* La₃Au₄Ge₄ (P4̄m2): DFT (r2SCAN) conventional cell volume (11 atoms) 249.8 Å³
* YInAl₂O₆ (Pmc2₁): DFT (r2SCAN) unit-cell volume (20 atoms) 200.0 Å³
* Ga2TeS (R-3m): DFT (r2SCAN) unit-cell volume (hexagonal axes) 256.9 Å³, number of formula units Z 3
* MgHg₂S₃ (Cc): hybrid DFT (HSE06) unit-cell volume (Z = 4) 594.8 Å³
* Nb₂C (niobium hemicarbide) (Pnnm): DFT (r2SCAN) cell volume V (6 atoms) 83.98 Å³
* Cd₂Zn₃SeTe₄ (R3m): DFT (PBEsol) conventional cell volume (hexagonal axes, 30 atoms) 876.4 Å³
* 1T-hafnium(IV) selenide: HSE06+D3 cell volume (3 atoms) 76.60 Å³
* DyTa₃Se₆ (P6₃22): r2SCAN+rVV10 conventional cell volume (20 atoms) 445.8 Å³, volume per atom 22.29 Å³
* Nb₃Al₂C (P4₁32): r2SCAN+rVV10 unit cell volume 355.3 Å³, number of formula units Z 4, volume per atom 14.80 Å³
* ordered Ti₀.₅Hf₀.₅C (P3m1): r2SCAN+rVV10 unit cell volume 53.80 Å³, number of atoms in the cell 4
* calcium metagermanate perovskite (Pnma): vdW-DF3-opt2 unit cell volume (Z = 4) 210.4 Å³
* YZrAl (I4/mmm): DFT (r2SCAN) conventional cell volume 299.2 Å³, number of atoms in the cell 12
* GePb₂Te₃ (P3̄m1): hybrid DFT (HSE06) unit-cell volume (Z = 1) 190.5 Å³
* YAgP₂S₆ (Cc): r2SCAN+U+rVV10 conventional cell volume (Z = 4) 906.8 Å³, volume per atom 22.67 Å³
* Cs₈K₈Pb₁₅AuCl₄₈ (P1): r2SCAN+rVV10 unit cell volume 2613 Å³, number of atoms in the cell 80
* V2CN (P-6m2): PET-OMat-S (machine-learned potential) unit cell volume 41.68 Å³, number of formula units Z 1